monoclinic ZrO2 (P21/c), complex formed by a substitutional Ga impurity at the Zr site and a substitutional Mg impurity at the Zr site (Ga_{Zr}–Mg_{Zr}) by DFT-HSE06 (remark: the host may rearrange around Ga_Zr–Mg_Zr(-1)) => binding energy (positive if they attract) (Ga_Zr(-1) + Mg_Zr(0) → Ga_Zr–Mg_Zr(-1)) 0.87 eV
monoclinic HfO2, complex formed by a substitutional C impurity at the O site and a missing O atom (C_{O}–V_{O}) by DFT-HSE06 (remark: C_O–v_O(+8) may not be converged; the host may rearrange around C_O(+6); C_O(+6) may not be converged) => binding energy (positive if they attract) (C_O(+6) + v_O(+2) → C_O–v_O(+8)) -2.37 eV
monoclinic InGaZnO4 (P2/m), complex formed by a substitutional Sn impurity at the In site and a missing In atom (Sn_{In}–V_{In}), ordered alloy structure by DFT-HSE06 (remark: Sn_In–v_In(+2) can rearrange into a lower defect; the host may rearrange around Sn_In–v_In(+2); a lower state of Sn_In–v_In(+2) may be missing; the host may rearrange around v_In(0)) => binding energy (positive if they attract) (Fermi level at the valence band's top) 0.77 eV